Task: estimate the r2SCAN+rVV10 result for Y4Te2SeS4 (C2/m).
Answer: modulus of rigidity (G) 30.8 GPa, Young's modulus E 78.8 GPa, Poisson's ratio σ 0.28, density ρ 4.66 g/cm^3, bulk modulus under hydrostatic loading 59.5 GPa and A_U 0.26

Task: estimate the r2SCAN+rVV10 result for hexagonal ordered Ba₀.₅Sr₀.₅S (P6₃/mmc).
Answer: conduction-band effective mass parallel to the ab plane 0.66 m0 and m_e*[001] 0.47 m0

Task: estimate the r2SCAN+U result for orthorhombic K₂FeSO₄F₃ (Pbcn).
Answer: root-mean-square displacement of K along one axis at 298 K 0.153 Å, root-mean-square displacement of Fe along one axis at 298 K 0.101 Å, root-mean-square displacement of S along one axis at 298 K 0.114 Å, root-mean-square displacement of O along one axis at 298 K 0.147 Å and root-mean-square displacement of F along one axis at 298 K 0.134 Å

Q: What does r2SCAN give for B2 PtHf?
A: The single-crystal elastic constant C11 is 225 GPa, the single-crystal elastic constant C12 is 176 GPa and the single-crystal elastic constant C44 is 48.0 GPa.

Q: What does r2SCAN with HSE06 band edges give for an As-for-S substitution in tetragonal SrS₃ (P-42₁m) (Wyck. 2c, x/a = 0, y/b = 0.5, z/c = 0.19) (remark: further charges may be stable)?
A: The acceptor ionization energy (0/-1) is 1.32 eV and the charge-state transition level (0/-1) under the CBM is 1.26 eV.

Task: estimate the r2SCAN+rVV10 result for F-43m ScNiSb(100) on Fd-3m Si(100).
Answer: separation work 2.15 J/m2, closest atomic contact across the interface 2.19 Å and potential step due to the interface dipole -1.04 eV

Task: estimate the optB88-vdW result for trigonal TiWSi₃C₅ (P3m1).
Answer: cell volume per atom 11.6 Å3/atom

As measured, BaO (Fm-3m) has a cohesive energy of 5.09 eV per atom. As measured, BaO (cubic, Fm-3m) has a density of 5.992 g/cm³ (single crystal, 298 K).
Task: estimate the r2SCAN+rVV10 result for hexagonal BaO (P6₃/mmc).
Answer: formation energy relative to the convex hull 69 meV per atom, energy of cohesion 5.30 eV per atom and density ρ 5.19 g/cm^3